MgAg₃Au₂ (No. 65) / r²SCAN / convex hull distance ΔE_hull: 35 meV per atom / E_coh per atom: 3.07 eV atom⁻¹ / DOS at the Fermi level: 0.26 per eV per atom / unrenormalised electronic heat capacity coefficient: 3.72 mJ/(mol K²) / crystallographic density Dx: 11.83 g/cm³ / formation energy per atom including spin-orbit coupling: -0.207 eV atom⁻¹
Pt₅AlSb (No. 123) / r²SCAN / convex hull distance ΔE_hull: 0.0 meV per atom / E_coh per atom: 5.51 eV atom⁻¹ / DOS at the Fermi level: 0.16 per eV per atom / unrenormalised electronic heat capacity coefficient: 2.59 mJ/(mol K²) / crystallographic density Dx: 15.98 g/cm³ / formation energy per atom including spin-orbit coupling: -0.529 eV atom⁻¹
Ho6CoBi2 (P-62m) / r2SCAN+rVV10 / DOS at the Fermi level: 0.54 per eV per atom / unrenormalised electronic heat capacity coefficient: 11.52 mJ/(mol K²) / crystallographic density Dx: 10.13 g/cm³ / net non-4f magnetic moment: 3.19 μB per formula unit / formation energy per atom including spin-orbit coupling: -0.546 eV atom⁻¹
YZrB4 (P6/mmm) / PBEsol / frequency of the lowest Γ-point optical mode (negative values denote imaginary frequencies): 196.8 cm⁻¹ / average linear thermal expansion coefficient at 300 K: 5.293 10⁻⁶/K / basal-plane linear expansion coefficient α⊥ at 300 K: 4.546 10⁻⁶/K / c-axis coefficient of thermal expansion (CTE) at 300 K: 6.785 10⁻⁶/K / Grüneisen parameter at 300 K: 1.278 / heat capacity Cp at 300 K: 102.30 J/(mol K)
LaTiGe (No. 129) / PBEsol+DMFT / electronic specific heat coefficient: 12.921 mJ/(mol K²)
V9Cu (Cmmm) / r²SCAN / convex hull distance ΔE_hull: 8 meV per atom / E_coh per atom: 4.59 eV atom⁻¹ / DOS at the Fermi level: 1.29 per eV per atom / unrenormalised electronic heat capacity coefficient: 30.5 mJ/(mol K²) / crystallographic density Dx: 6.63 g/cm³
layered double perovskite BaLaCo₂O₆ / r²SCAN / convex hull distance ΔE_hull: 85 meV per atom / E_coh per atom: 5.47 eV atom⁻¹ / DOS at the Fermi level: 0.38 per eV per atom / unrenormalised electronic heat capacity coefficient: 9.0 mJ/(mol K²) / crystallographic density Dx: 7.03 g/cm³
Np₂PH₂Se (No. 164) / r²SCAN / E_coh per atom: 4.44 eV atom⁻¹ / DOS at the Fermi level: 0.41 per eV per atom / unrenormalised electronic heat capacity coefficient: 5.76 mJ/(mol K²) / crystallographic density Dx: 9.69 g/cm³ / formation energy per atom including spin-orbit coupling: -1.199 eV atom⁻¹
Ti3NbN4 (Pmm2) / PBEsol+DMFT / electronic specific heat coefficient: 21.704 mJ/(mol K²)
CrH₂C₄PO₄ (No. 64) / r2SCAN+rVV10 / heat capacity at 50 K and constant volume: 49 J/(mol K) / heat capacity at 100 K and constant volume: 88 J/(mol K) / heat capacity at 200 K and constant volume: 145 J/(mol K) / heat capacity at 298 K and constant volume: 184 J/(mol K) / heat capacity at 600 K and constant volume: 235 J/(mol K) / heat capacity at 1000 K and constant volume: 264 J/(mol K)
SnPbSi₂O₈ (No. 12) / PBEsol / frequency of the lowest Γ-point optical mode (negative values denote imaginary frequencies): 91.63 cm⁻¹ / average linear thermal expansion coefficient at 300 K: 5.248 10⁻⁶/K / Grüneisen parameter at 300 K: 1.216 / heat capacity Cp at 300 K: 212.9 J/(mol K) / entropy at 298.15 K: 189.0 J/(mol K)
Mg2NbIr5B2 (P4/mbm) / r²SCAN / convex hull distance ΔE_hull: 62 meV per atom / E_coh per atom: 6.33 eV atom⁻¹ / DOS at the Fermi level: 0.28 per eV per atom / unrenormalised electronic heat capacity coefficient: 6.7 mJ/(mol K²) / crystallographic density Dx: 13.73 g/cm³ / formation energy per atom including spin-orbit coupling: -0.526 eV atom⁻¹
Ti₄GaC₂S (No. 187) / r²SCAN / convex hull distance ΔE_hull: 7 meV per atom / E_coh per atom: 6.10 eV atom⁻¹ / DOS at the Fermi level: 0.27 per eV per atom / unrenormalised electronic heat capacity coefficient: 5.04 mJ/(mol K²) / crystallographic density Dx: 5.04 g/cm³
TaFeIrNi (No. 47) / PBEsol+DMFT / electronic specific heat coefficient: 19.304 mJ/(mol K²)
Ca₂BiNbO₆ (No. 36) / r²SCAN / entropy of lattice vibrations at 50 K: 23 J/(mol K) / entropy of lattice vibrations at 100 K: 70 J/(mol K) / entropy of lattice vibrations at 200 K: 162 J/(mol K) / entropy of lattice vibrations at 298 K: 236 J/(mol K) / entropy of lattice vibrations at 600 K: 390 J/(mol K) / entropy of lattice vibrations at 1000 K: 512 J/(mol K)
Ba2AuP (Fm-3m) / r2SCAN+rVV10 / entropy of lattice vibrations at 50 K: 44.0 J/(mol K) / entropy of lattice vibrations at 100 K: 94.8 J/(mol K) / entropy of lattice vibrations at 200 K: 158.0 J/(mol K) / entropy of lattice vibrations at 298 K: 196.4 J/(mol K) / entropy of lattice vibrations at 600 K: 265.6 J/(mol K) / entropy of lattice vibrations at 1000 K: 316.4 J/(mol K)